Calculated properties

Li4C2P3N (space group Amm2); DFT (PBEsol) (remark: doubtful); conduction-band effective mass 0.14 m₀
cubic tripotassium bismuthide, under 0.5 GPa pressure; GLLB-SC; conduction-band effective mass 0.16 m₀
antifluorite Na2Se (space group Fm-3m), at 0.5 GPa; mBJ; conduction-band effective mass 0.38 m₀
stannous iodide (space group Pmma, #51); DFT (r2SCAN); conduction-band effective mass 0.22 m₀
Li₆AsPO₈ (space group P23, #195); DFT (PBEsol); conduction-band effective mass 0.62 m₀
strontium nitride iodide (space group R3̄m, #166); r²SCAN+rVV10; conduction-band effective mass 0.51 m₀
Ag3AuI4 (space group P-42m); r²SCAN+D4; conduction-band effective mass 0.24 m₀
calcium wolframate (space group I4₁/a, #88); DFT (r2SCAN); conduction-band effective mass 3.73 m₀